{"formula": "Rb₄Sn₂Te₇ (rubidium tin telluride)", "sg": "C2/c", "xc": "r²SCAN+rVV10", "shear modulus G [GPa]": 6, "modulus of elasticity in tension [GPa]": 17}
{"formula": "Th-Pt-Ga compound ThPtGa", "sg": "P6̄2m", "xc": "r2SCAN", "shear modulus G [GPa]": 49.4, "modulus of elasticity in tension [GPa]": 131, "Poisson's ratio": 0.33, "theoretical density [g/cm3]": 12.9, "hydrostatic bulk modulus [GPa]": 126, "universal anisotropy index A^U": 0.22}